Calculations on Li2CdSiSe3Te (Cm) with r2SCAN-L yield a conventional cell volume (Z = 2) of 405.2 Å³.
With BLYP, we obtain for body-centered cubic niobium metal a conventional cell volume of 37.74 Å³ and a number of atoms in the cell of 2.
With PBE, we obtain for InGa₂Sb₃ (indium gallium antimonide) (Imm2, #44) a conventional cell volume (Z = 2) of 382.4 Å³.
With r2SCAN+U, we obtain for Cu₃NiO₄ (copper nickel oxide) (P1̄, #2) a conventional cell volume (Z = 1) of 78.48 Å³.
Calculations on Ge₅C (P3m1, #156) with LDA yield a conventional cell volume of 112.2 Å³, a number of formula units Z of 1 and a volume per atom of 18.70 Å³.
Calculations on the Rb-Li-Bi compound Rb₂LiBi (Cmcm, #63) with LDA yield a conventional cell volume of 602.1 Å³ and a number of atoms in the cell of 16.
Calculations on NaCl-type holmium phosphide with r2SCAN yield a conventional cell volume of 179.0 Å³, a number of formula units Z of 4 and a volume per atom of 22.37 Å³.
With PBE+D4, we obtain for rock-salt BaTe (Fm-3m) a conventional cell volume of 341.5 Å³, a number of atoms in the cell of 8 and a volume per atom of 42.68 Å³.